DFT results

- tetragonal Zr4GeP [#124]: r2SCAN meta-GGA ρλ product along the least favorable axis 58.5 ×10⁻¹⁶ Ω m²
- monoclinic Sr2ZrSnO6 [#14]: r2SCAN meta-GGA αe 2.27, polaron binding energy E_pol (electron) 156 meV, m*_pol (electron) 0.92 m_e, average ħω_LO 67 meV
- TlTaCl6 [C2/c]: r²SCAN+rVV10 shifted to the HSE06 gap refractive index n (λ → ∞) 2.10, electronic part of the relative permittivity (εel) 4.40, refractive index n (λ = 589 nm) 2.19, birefringence in the long-wavelength limit 0.041, birefringence value (Δn) at λ = 589 nm 0.055, reciprocal dispersive power 15
- triclinic C32H26N2 [#2]: r²SCAN+rVV10 ΔEf 0.03 eV per atom
- BS2 [P21/c], As on S's site, site 4e at 0.39 0.74 0.78: HSE06 hybrid DFT (+1/0) donor level above the valence band 0.57 eV, (+1/0) donor level below the conduction band 2.70 eV, (0/−1) acceptor level above the valence band 2.21 eV, (0/−1) acceptor level below the conduction band 1.06 eV
- tetragonal Ti2Pt2InSb [#122], n-type conduction: r²SCAN with spin–orbit coupling (remark: The undoped crystal's own electrons and holes change the coefficient by 10 μV/K or more up to 10¹⁸ per cm³ at 600 K and up to 10¹⁹ at 900 K, and the second set's often at heavier doping and lower temperature too. Those values, of which some even have their sign reversed, hang on the gap, and on giving electrons and holes the same relaxation time) Seebeck coefficient at 600 K and a carrier concentration of 1e+18 cm⁻³ -715 uV/K, Seebeck coefficient at 600 K and a carrier concentration of 1e+19 cm⁻³ -546 uV/K, Seebeck coefficient at 600 K and a carrier concentration of 1e+20 cm⁻³ -351 uV/K, Seebeck coefficient at 600 K and a carrier concentration of 1e+21 cm⁻³ -171 uV/K
- LiF(100) with a CuTe(001) overlayer: r²SCAN+rVV10 with HSE06 band edges (remark: this method failed a lab check: a barrier's change between two metals on one substrate) n-type barrier height 6.78 eV, p-type barrier height 5.07 eV
- hcp Hf [P63/mmc], (10-12) surface: r2SCAN meta-GGA work function Φ 3.65 eV [expt.: Hf (P63/mmc): work function = 3.6 eV (Richardson value, thermionic emission)]
- monoclinic TiTeS [#11]: r²SCAN+rVV10 ρλ product along the least favorable axis 221 ×10⁻¹⁶ Ω m²
- Hf7SiC2N2 [Pmm2]: r2SCAN meta-GGA mean atomic volume 15.5 Å³ per atom
- triclinic C4H4O3N2 [#2]: r²SCAN+rVV10 E(VB) − E(VB−1) 0.10 eV
- tetragonal Ag5(PO4)Se [#129], O_i defect, optimal growth conditions for forming the defect: r²SCAN with HSE06 band edges (remark: further charges may be stable) defect formation energy E^f for a mid-gap Fermi level 1.60 eV
- tetragonal Cs3ZnH5 [#140], valence-band holes: HSE06 with spin–orbit coupling largest ratio of power factor to scattering time at 300 K 3.5 ×10¹⁰ W/(m K² s), largest ratio of power factor to scattering time at 600 K 9.4 ×10¹⁰ W/(m K² s), largest ratio of power factor to scattering time at 900 K 16 ×10¹⁰ W/(m K² s)
- tetragonal La12In3Ga [#123]: r2SCAN meta-GGA net magnetization 0.17 μB per atom
- potassium graphite (KC8): r2SCAN meta-GGA C44 5.7 GPa, C55 4.9 GPa, C66 288 GPa
- orthorhombic Ni3O4 [#65]: r²SCAN+U C11 225 GPa, C12 111 GPa, C13 114 GPa, C22 286 GPa, C23 91.4 GPa, C33 357 GPa
- tetragonal Ba2CuAl7 [#115]: r2SCAN meta-GGA density 3.81 g/cm³
- orthorhombic W3MoB4 [#44]: r2SCAN meta-GGA density of states at the Fermi level with spin-orbit coupling 0.29 per eV per atom
- tetragonal Ti2Pd4Zn [#139]: r2SCAN meta-GGA net magnetization 0.00 μB per atom
- monoclinic La2Bi4O9 [#5]: r²SCAN with spin–orbit coupling spin-orbit-induced spin splitting in the valence band 6 meV, valence-band spin-splitting constant 0.07 eV Å, conduction-band spin splitting 5 meV
- hexagonal MnAl2Si [#194]: HSE06 hybrid DFT largest unsigned sphere-projected magnetic moment among manganese sites 1.91 Bohr magnetons
- BaLaZn2Si2 [P-3m1]: r2SCAN meta-GGA bare conduction-electron plasma energy Ep 2.45 eV, unscreened plasma energy (minimum over polarisation directions) 1.16 eV, lowest bulk plasmon energy 11.85 eV, percentage of solar radiation absorbed by an opaque slab 56 %, T_vis of a 10 nm film 35 %, width of the hyperbolic frequency range 0.00 eV
- tetragonal Mg4TeSe2S [#115]: strained cells' levels (r²SCAN, without spin-orbit coupling) deformation potential E_def of the valence band 4.0 eV
- RuNiAl2 [P4/mmm]: GGA-PBEsol Debye temperature from elastic constants 558.7 K
- sulvanite-type Cu3TaS4 [P-43m]: an optimally tuned hybrid (PBE-based) optimally tuned short-range exact-exchange fraction 23.2 %, spread Ω of the Wannier function used in the optimal tuning 0.64 Å²
- tetragonal Al2SbP [#122]: r²SCAN+rVV10 effective mass of electrons in the (001) plane 0.29 m_e, c-axis electron effective mass 0.62 m_e
- monoclinic hafnium pyroarsenate [#15]: r2SCAN meta-GGA αe 2.32, polaron binding energy E_pol (electron) 155 meV, m*_pol (electron) 0.84 m_e, average ħω_LO 65 meV
- orthorhombic WRuAl2 [#40]: HSE03+SOC (remark: doubtful) mean density of states in a window of roughly ±0.2 eV centred on EF 0.386 states/eV per atom
- cubic Ni4In5Sn3 [#215]: HSE06 hybrid DFT (remark: doubtful: the k-mesh, or the interpolation on it, may be too coarse) mean density of states in a window of roughly ±0.4 eV centred on EF 0.361 states/eV per atom
- MgCd3O4 [P-43m], Ni on Mg's site: r²SCAN with HSE06 band edges (remark: further charges may be stable) number of unpaired electrons in the +1 charge state 3, number of unpaired electrons in the 0 charge state 2
- PdF4(010) deposited on BaGeO3(001): r²SCAN+rVV10 work of separation 0.86 J/m2, shortest interatomic distance across the interface 2.44 Å, interfacial dipole energy 4.26 eV
- rhombohedral manganese(III) sulfide [#167]: r²SCAN+SOC net magnetization 0.00 μB per atom